Computed values

CsSnH [P21/m] by GGA-PBEsol => frequency of the lowest Γ-point optical mode (negative values denote imaginary frequencies) 48.27 cm^-1
Cd2O4Pt [Cmmm, no. 65] by WC => frequency of the lowest Γ-point optical mode (negative values denote imaginary frequencies) 72.31 cm^-1
3R-MoS2 [R3m, no. 160], -2% [1-100] uniaxial strain by rVV10 => frequency of the lowest Γ-point optical mode (negative values denote imaginary frequencies) 270.3 cm^-1
Cu2O2Sr [I41/amd, no. 141] by GGA-PBEsol => frequency of the lowest Γ-point optical mode (negative values denote imaginary frequencies) 51.95 cm^-1, mean κ_lat (T = 300 K) 2.240 W m-1 K-1, basal-plane (⊥ c) lattice thermal conductivity at T = 300 K 2.118 W m-1 K-1, c-axis component of the lattice thermal conductivity tensor at 300 K 2.485 W m-1 K-1, average lattice thermal conductivity of the isotopically pure crystal at 300 K 2.247 W m-1 K-1